## LaMg2Sb2 [I4/mmm, No. 139], Sb-121 Moessbauer spectrometry
r2SCAN+rVV10 results
Sb Mössbauer shift δ (w.r.t. InSb): 0.65 mm/s
Sb quadrupole interaction eQV_zz: -4.41 mm/s
principal component of the electric field gradient at the antimony site: 10.1 ×10²¹ V/m²
η_Q(Sb): 0.00

## Ti5CuSb3 [P63/mcm, No. 193], Sb-121 Moessbauer spectrometry
r²SCAN results
Sb Mössbauer shift δ (w.r.t. InSb): 1.97 mm/s
Sb quadrupole interaction eQV_zz: 2.71 mm/s
principal component of the electric field gradient at the antimony site: -6.17 ×10²¹ V/m²
η_Q(Sb): 0.87

## half-Heusler HfRuSb, Sb-121 Moessbauer spectrometry
r²SCAN results
Sb Mössbauer shift δ (w.r.t. InSb): 2.60 mm/s
Sb quadrupole interaction eQV_zz: 0.00 mm/s

## ZnGa3Sb4 [I-42m], 121Sb Mössbauer spectrum
r2SCAN+rVV10 results
Sb Mössbauer shift δ (w.r.t. InSb): 0.37 mm/s
Sb quadrupole interaction eQV_zz: 3.85 mm/s
principal component of the electric field gradient at the antimony site: -8.78 ×10²¹ V/m²
η_Q(Sb): 0.05

## Ga4Sb2O9 [Pbam, No. 55], Sb-121 Moessbauer spectrometry
r²SCAN results
Sb Mössbauer shift δ (w.r.t. InSb): -4.54 mm/s
Sb quadrupole interaction eQV_zz: 15.67 mm/s
principal component of the electric field gradient at the antimony site: -35.7 ×10²¹ V/m²
η_Q(Sb): 0.09

## Ba2SnSbSe5 [Cmc21, No. 36], Sb-121 Moessbauer spectrometry
r2SCAN+rVV10 results
Sb Mössbauer shift δ (w.r.t. InSb): -6.88 mm/s
Sb quadrupole interaction eQV_zz: -6.65 mm/s
principal component of the electric field gradient at the antimony site: 15.2 ×10²¹ V/m²
η_Q(Sb): 0.78

## Tl3MnSb2S6 [P-1, No. 2], Sb-121 Moessbauer spectrometry
r²SCAN results
Sb Mössbauer shift δ (w.r.t. InSb): -6.22 mm/s
Sb quadrupole interaction eQV_zz: 6.02 mm/s
principal component of the electric field gradient at the antimony site: -13.7 ×10²¹ V/m²
η_Q(Sb): 0.08